DFT results

compound & space group & functional & result \\
\hline
IrNb$_{6}$Pt & Pm$\bar{3}$ & r2SCAN & interband contribution to ε$_{2}$ at 3 eV 18; interband contribution to ε$_{2}$ at 5 eV 12 \\
AlAu$_{3}$Nb$_{12}$ & Pmmm & r2SCAN & interband contribution to ε$_{2}$ at 0.5 eV 127; interband contribution to ε$_{2}$ at 0.75 eV 86; interband contribution to ε$_{2}$ at 1 eV 62; interband contribution to ε$_{2}$ at 1.25 eV 48; interband contribution to ε$_{2}$ at 1.5 eV 42; interband contribution to ε$_{2}$ at 2 eV 29 \\
AlLa$_{3}$Pd$_{3}$ & Cmcm & r2SCAN & interband contribution to ε$_{2}$ at 3 eV 9.1; interband contribution to ε$_{2}$ at 5 eV 7.2 \\
C$_{4}$MgY$_{3}$ & Immm & r2SCAN & interband contribution to ε$_{2}$ at 3 eV 5.5; interband contribution to ε$_{2}$ at 5 eV 7.2 \\
LaNiSb & P-6m2 & r2SCAN & interband contribution to ε$_{2}$ at 3 eV 9.0; interband contribution to ε$_{2}$ at 5 eV 11 \\
Pd6Ag2Ge & P-62m & r2SCAN & interband contribution to ε$_{2}$ at 3 eV 10; interband contribution to ε$_{2}$ at 5 eV 5.0 \\
TiMoFe4 & F-43m & r2SCAN & interband contribution to ε$_{2}$ at 0.5 eV 36; interband contribution to ε$_{2}$ at 0.75 eV 63; interband contribution to ε$_{2}$ at 1 eV 73; interband contribution to ε$_{2}$ at 1.25 eV 44; interband contribution to ε$_{2}$ at 1.5 eV 35; interband contribution to ε$_{2}$ at 2 eV 31 \\
Al$_{16}$Ca$_{6}$Ir$_{7}$ & Fm$\bar{3}$m & r2SCAN & interband contribution to ε$_{2}$ at 3 eV 7.8; interband contribution to ε$_{2}$ at 5 eV 7.5 \\
Ge$_{3}$Ni$_{12}$Ti & P4/mmm & r2SCAN & interband contribution to ε$_{2}$ at 0.5 eV 41; interband contribution to ε$_{2}$ at 0.75 eV 63; interband contribution to ε$_{2}$ at 1 eV 56; interband contribution to ε$_{2}$ at 1.25 eV 63; interband contribution to ε$_{2}$ at 1.5 eV 60; interband contribution to ε$_{2}$ at 2 eV 28 \\
Nb$_{14}$TaZr & Cmmm & r2SCAN & interband contribution to ε$_{2}$ at 3 eV 18; interband contribution to ε$_{2}$ at 5 eV 20 \\
Ag$_{5}$AsPd$_{6}$ & Immm & r2SCAN & interband contribution to ε$_{2}$ at 3 eV 9.2; interband contribution to ε$_{2}$ at 5 eV 5.4 \\
MgAgAu6 & P-6m2 & r2SCAN & interband contribution to ε$_{2}$ at 3 eV 5.9; interband contribution to ε$_{2}$ at 5 eV 4.3 \\
CaGa$_{2}$Pd$_{4}$ & P4$_{2}$/mnm & r2SCAN & interband contribution to ε$_{2}$ at 0.5 eV 57; interband contribution to ε$_{2}$ at 0.75 eV 40; interband contribution to ε$_{2}$ at 1 eV 35; interband contribution to ε$_{2}$ at 1.25 eV 25; interband contribution to ε$_{2}$ at 1.5 eV 24; interband contribution to ε$_{2}$ at 2 eV 16 \\
ZrTiRh2 & P4/mmm & r2SCAN & interband contribution to ε$_{2}$ at 3 eV 17; interband contribution to ε$_{2}$ at 5 eV 12 \\
Sc2Co3Pt & R-3m & r2SCAN & interband contribution to ε$_{2}$ at 0.5 eV 40; interband contribution to ε$_{2}$ at 0.75 eV 50; interband contribution to ε$_{2}$ at 1 eV 54; interband contribution to ε$_{2}$ at 1.25 eV 39; interband contribution to ε$_{2}$ at 1.5 eV 35; interband contribution to ε$_{2}$ at 2 eV 25 \\
IrRh$_{2}$ & I4/mmm & r2SCAN & interband contribution to ε$_{2}$ at 0.5 eV 168; interband contribution to ε$_{2}$ at 0.75 eV 77; interband contribution to ε$_{2}$ at 1 eV 58; interband contribution to ε$_{2}$ at 1.25 eV 50; interband contribution to ε$_{2}$ at 1.5 eV 46; interband contribution to ε$_{2}$ at 2 eV 36 \\